With r2SCAN+rVV10, we obtain for trigonal BeB23As23Te (P3m1) a volume of the conventional unit cell (48 atoms) of 667.7 Å³.